First-principles data

Ba3Rh4Ge16 in I4/mmm, #139 by DFT (r2SCAN) -> formation energy relative to the convex hull 33 meV atom⁻¹, atomisation energy per atom 4.32 eV per atom, electronic density of states at the Fermi level N(EF) 0.46 per eV per atom, bare electronic specific heat coefficient γ 25.1 mJ/(mol K²), calculated density 6.89 g/cm^3
WNi9Sn2 in P4/mmm, #123 by DFT (r2SCAN) -> formation energy relative to the convex hull 33 meV atom⁻¹, atomisation energy per atom 4.78 eV per atom, electronic density of states at the Fermi level N(EF) 0.91 per eV per atom, bare electronic specific heat coefficient γ 25.7 mJ/(mol K²), calculated density 10.72 g/cm^3, formation energy E_f calculated with spin–orbit coupling (SOC) -0.081 eV per atom
La3Co2Si4 in C2/m by DFT (r2SCAN) -> formation energy relative to the convex hull 67 meV atom⁻¹, atomisation energy per atom 5.09 eV per atom, electronic density of states at the Fermi level N(EF) 0.43 per eV per atom, bare electronic specific heat coefficient γ 9.18 mJ/(mol K²), calculated density 5.92 g/cm^3
MgRh3In2 in P-3m1, #164, (10-10) surface, slab thickness = 3.9 Å by PBEsol+DMFT -> linear specific heat coefficient γ 22.668 mJ/(mol K²)
FeIn(AsO4)2 in I-4m2, #119 by r²SCAN+U -> phonon contribution to the entropy (T = 50 K) 13 J/(mol K), phonon contribution to the entropy (T = 100 K) 56 J/(mol K), phonon contribution to the entropy (T = 200 K) 152 J/(mol K), phonon contribution to the entropy (T = 298 K) 233 J/(mol K), phonon contribution to the entropy (T = 600 K) 407 J/(mol K), phonon contribution to the entropy (T = 1000 K) 550 J/(mol K)
BaNi4Ga6 in P-6m2 by DFT (r2SCAN) -> formation energy relative to the convex hull 114 meV atom⁻¹, atomisation energy per atom 3.77 eV per atom, electronic density of states at the Fermi level N(EF) 0.35 per eV per atom, bare electronic specific heat coefficient γ 9.2 mJ/(mol K²), calculated density 7.62 g/cm^3
LuHCl in R-3m, #166 by r²SCAN+rVV10 -> formation energy relative to the convex hull 0.0 meV atom⁻¹, atomisation energy per atom 4.36 eV per atom, electronic density of states at the Fermi level N(EF) 0.14 per eV per atom, bare electronic specific heat coefficient γ 0.99 mJ/(mol K²), calculated density 6.96 g/cm^3
C16H24I4CuN2 in C2 by PBEsol+DMFT (remark: doubtful: the run may have ended in a false, metastable or unconverged electronic or spin state) -> linear specific heat coefficient γ 39.62 mJ/(mol K²)
YAgO2 in P63/mmc by DFT (r2SCAN) -> CV at 50 K 23.6 J/(mol K), CV at 100 K 42.8 J/(mol K), CV at 200 K 70.0 J/(mol K), CV at 298 K 82.8 J/(mol K), CV at 600 K 94.8 J/(mol K), CV at 1000 K 98.0 J/(mol K)
Sn2SeS in P21/m, #11 by r²SCAN+rVV10 -> CV at 50 K 44.4 J/(mol K), CV at 100 K 74.0 J/(mol K), CV at 200 K 91.6 J/(mol K), CV at 298 K 96.0 J/(mol K), CV at 600 K 98.8 J/(mol K), CV at 1000 K 99.6 J/(mol K)
NbVRu in P4/nmm, #129 by DFT (r2SCAN) -> formation energy relative to the convex hull 70 meV atom⁻¹, atomisation energy per atom 6.05 eV per atom, electronic density of states at the Fermi level N(EF) 0.72 per eV per atom, bare electronic specific heat coefficient γ 5.10 mJ/(mol K²), calculated density 9.02 g/cm^3
amorphous Ni-P-Pt-Au (25 at.% P, 16 at.% Pt and 15 at.% Au, balance Ni) by DFT (r2SCAN) (remark: a learned potential made the glass) -> phonon entropy at 300 K 4.11 k_B per atom, zero-point energy per atom 34.5 meV atom⁻¹